Computed values

AgBiZrS4 (Imma) by r2SCAN → electron DOS effective mass 0.53 mₑ, effective conduction band density of states (300 K) 9.6e+18 cm^-3, CB1–CB2 separation 0.75 eV, valence-band hole effective mass 0.57 mₑ, m*_DOS,h 0.87 mₑ, effective density of states in the valence band at 300 K 2e+19 cm^-3